We ran r²SCAN+rVV10 on BaSrSeF2 [P4mm] and found that its energy above hull (E_hull) is 124 meV/atom, its E_coh per atom is 5.13 eV/atom and its volumetric mass density is 4.35 g cm⁻³.
When BaCdP [C2/m] is calculated with r²SCAN+rVV10, the energy above hull (E_hull) is 39 meV/atom, the E_coh per atom is 3.25 eV/atom and the volumetric mass density is 5.33 g cm⁻³.
We ran r²SCAN+U on yaroshevskite (Cu9V4O18Cl2) and found that its energy above hull (E_hull) is 0.0 meV/atom and its volumetric mass density is 4.25 g cm⁻³.
We ran r²SCAN+rVV10 on CsZnUS3 [Cmcm, no. 63] and found that its energy above hull (E_hull) is 24 meV/atom, its E_coh per atom is 4.44 eV/atom, its volumetric mass density is 5.25 g cm⁻³ and its formation enthalpy with spin-orbit coupling is -1.472 eV/atom.